Simulation summary

ErMnO3 (Pnma); r2SCAN+U; bulk/shear modulus ratio: 2.26; P-wave velocity VP: 5.97 km s⁻¹; transverse elastic wave velocity vt: 3.15 km s⁻¹; Debye sound velocity vD: 3.52 km s⁻¹; Debye temperature: 470 K; κph,min: 1.4 W/(m K)
Ti4Pt2In5 (P2/m); r2SCAN meta-GGA; average Bader charge of Ti: 1.27 e; average Bader charge of Pt: -1.56 e; average Bader charge of In: -0.39 e
Ru₂HfIn (Fm3̄m, no. 225); r2SCAN meta-GGA; stiffness matrix element C11: 294 GPa; stiffness matrix element C12: 152 GPa; stiffness matrix element C44: 98.8 GPa
Ba2(CO3)F2 (Pbcn), at 300 K; r2SCAN meta-GGA; cubic anharmonicity of the forces at classical thermal amplitudes as a percentage of the harmonic term: 15
SrAg₂SiS₄ (I222, no. 23); r2SCAN meta-GGA; density: 4.34 g cm⁻³; energy relative to the most stable decomposition products: -15 meV/atom; cohesive energy per atom: 4.02 eV/atom [observed: SrAg2SiS4 (tetragonal, I-42m): density = 4.379 g/cm³ (X-ray density)]
TiMnRhIr (F4̄3m, no. 216); r2SCAN meta-GGA; nearest-neighbour Mn–Rh distance: 2.66 Å; nearest-neighbour Ti–Ir distance: 2.66 Å; nearest-neighbour Ti–Rh distance: 2.66 Å
CuGaSiSe₄(110) surface (I4̄, no. 82), top layer SiSe₂, then CuGaSe₂, from the bulk band edges; HSE06 hybrid DFT; CBM depth below vacuum: 3.65 eV
Mo₂Se₃S (P6̄m2, no. 187); r2SCAN and r2SCAN+rVV10; electronic dielectric constant: 12.7; ε_ionic: 0.26; refractive index: 3.56; optical anisotropy Δn: 1.409; reflectance in the transparent region below the gap: 0.316; electronic polarizability: 22.8 Å³ per formula unit
Hf₃PdC (Cmcm, no. 63); r2SCAN meta-GGA; hafnium 5d density of states at the Fermi energy per eV per hafnium atom: 0.68; palladium 4d density of states at the Fermi energy per eV per palladium atom: 0.19; carbon 2p density of states at the Fermi energy per eV per carbon atom: 0.089
AsS₂ (P1̄, no. 2), electron carriers; r2SCAN + spin-orbit coupling; (S²σ/τ)_max at T = 300 K: 19 ×10¹⁰ W/(m K² s); (S²σ/τ)_max at T = 600 K: 44 ×10¹⁰ W/(m K² s); (S²σ/τ)_max at T = 900 K: 67 ×10¹⁰ W/(m K² s)
Ba₂CuAu₆Ge (R3̄m, no. 166); r2SCAN meta-GGA; ħω_p (intraband, unscreened): 4.16 eV; minimum unscreened ħω_p over polarizations: 3.28 eV; energy of the lowest-lying plasmon: 9.54 eV; −ε′/ε″ (633 nm): 0.26; fraction of incident sunlight absorbed by an opaque specimen: 42 %; daylight transmission at 10 nm thickness: 34 %
Ba6Nb2O11 (P1); r2SCAN meta-GGA; stiffness matrix element C11: 121 GPa; stiffness matrix element C12: 61.8 GPa; stiffness matrix element C13: 60.6 GPa; stiffness matrix element C22: 132 GPa; stiffness matrix element C23: 64.9 GPa; stiffness matrix element C33: 165 GPa
Zn₃As₂O₈ (P1̄, no. 2); r2SCAN meta-GGA; electron effective mass: 0.33 m_0
TaWSe₂Te₂ (P6̄m2, no. 187); optB88-vdW; softest optical mode frequency at q = 0 (negative if unstable): 17.69 cm^-1
SbO(AsO4) (C2/c), holes; r2SCAN + spin-orbit coupling; thermopower S with 1e+18 carriers/cm³ at 600 K: 799 μV/K; thermopower S with 1e+19 carriers/cm³ at 600 K: 601 μV/K; thermopower S with 1e+20 carriers/cm³ at 600 K: 402 μV/K; thermopower S with 1e+21 carriers/cm³ at 600 K: 204 μV/K
Cs₃Ac₃ThSe₈ (R3̄m, no. 166), at T = 600 K; r2SCAN+rVV10; cubic anharmonicity of the forces at classical thermal amplitudes as a percentage of the harmonic term: 30; percentage contribution of four-phonon processes to the scattering of heat-carrying phonons: 14; 100 × κC/(κP + κC): 22
herbertsmithite (Cu₃Zn(OH)₆Cl₂); r2SCAN meta-GGA; electron effective mass: 17.00 m_0
La₃Y₂TaN₆ (C2/m, no. 12); HSE06 hybrid DFT; calculated band-gap energy: 0.00 eV
Co₄CuGa₅(110) surface (P4/mmm, no. 123), 4.0 Å slab; HSE06 hybrid DFT; calculated band-gap energy: 0.00 eV
CoAl2 (Fm-3m), on the lattice of PtAl2; DFT (PBEsol); softest optical mode frequency at q = 0 (negative if unstable): 199.5 cm^-1
SnGeSSe (P21/m), -1% biaxial strain in the (001) plane; rev-vdW-DF2; calculated band-gap energy: 0.57 eV
VB₂(101̄2)/AgAlO₂(101̄0) junction; r2SCAN+rVV10; d_min (film–substrate): 1.85 Å; interface dipole barrier: -0.56 eV
Ti₅NbRu₄ (P4/mmm, no. 123); r2SCAN meta-GGA; shear elastic modulus: 97.8 GPa; Young's modulus: 253 GPa; Poisson's ratio: 0.29; density: 8.14 g cm⁻³; K: 201 GPa; universal anisotropy index A^U: 0.28
P42/mnm ZnF2(101) on P21 Te2O5(001); r2SCAN+rVV10; interfacial work of separation: 0.98 J m-2; d_min (film–substrate): 1.97 Å; interface dipole barrier: 0.40 eV